Simulation summary

r²SCAN predicts that BaMgPt2Ga [I-4m2] has an average QTAIM charge of Ba of 1.28 e, an average QTAIM charge of Mg of 1.56 e, an average QTAIM charge of Pt of -1.59 e and an average QTAIM charge of Ga of 0.35 e.

r2SCAN+rVV10 gives Pnma germanium monosulfide (100) on top of P4_2/mnm tin dioxide (110) a work of separation of 0.663 J/m^2, a d_min (film–substrate) of 2.01 Å and an interface dipole (ID) of -1.19 eV.

r²SCAN predicts that Li2CaAg2P2 [R-3m] (-0.8% (10-10) biaxial strain) has a density of states within about 0.2 eV of the Fermi energy of 0.073 states/eV per atom, a strain energy of 0.912 meV atom⁻¹ and an avg. in-plane stress (+ = tension) of -0.886 GPa.

HSE06 predicts that the point defect Si_V in wolframite-type indium orthovanadate [P2/c] has a (−/0) thermodynamic transition level above the valence band edge of 0.86 eV and a (−/0) thermodynamic transition level below the conduction band edge of 2.18 eV.

r²SCAN gives the neutral point defect V_Rh (site 1 of 2) in SrRh2P2 [P3_221] (30 atoms per supercell) an average outward displacement of the defect's nearest neighbors of 0.080 Å and a largest displacement magnitude among host-lattice atoms of 0.145 Å.

r2SCAN with HSE06 band edges gives the point defect H_i in LaGaOS2 [Pbcm] (Δμ at the growth limit of lowest defect ΔHf) a ΔHf (EF = E_VBM + Eg/2) of 1.76 eV.

r²SCAN predicts that a dilute Ge solute in Sc8C4N [R-3m] (remark: it replaces N; with a chemical potential of -4.0 eV for the replaced atom) has a dissolution energy from the elemental solute of -0.60 eV.

r2SCAN+rVV10 gives C6H4Cl2N2NiO [P2/c] (remark: without LO-TO splitting) a highest-frequency Γ mode without LO–TO splitting of 3227 cm⁻¹.

r2SCAN+SOC gives electron transport in PbFCl-type calcium hydride chloride a largest ratio of power factor to scattering time at 300 K of 3.6 ×10¹⁰ W/(m K² s), a largest ratio of power factor to scattering time at 600 K of 10 ×10¹⁰ W/(m K² s) and a largest ratio of power factor to scattering time at 900 K of 18 ×10¹⁰ W/(m K² s).

r2SCAN+rVV10 gives LiAu3ZrTe4 [P-43m] a 5d orbital population per Au atom (occupied states) of 9.7, a VBM-referenced center of mass of the occupied Au 5d partial DOS of -4.09 eV, a 4d orbital population per Zr atom (occupied states) of 3.1, a VBM-referenced center of mass of the occupied Zr 4d partial DOS of -2.61 eV, a 5s orbital population per Te atom (occupied states) of 1.8 and a VBM-referenced center of mass of the occupied Te 5s partial DOS of -11.65 eV.

r2SCAN+rVV10 gives NiMnSe4 [P2/m] a formation enthalpy of -0.48 eV/atom.

r²SCAN gives Na6PbO5 [I4mm] an average vibrational frequency of the sodium atoms of 210 cm⁻¹, an average vibrational frequency of the lead atoms of 132 cm⁻¹ and an average vibrational frequency of the oxygen atoms of 339 cm⁻¹.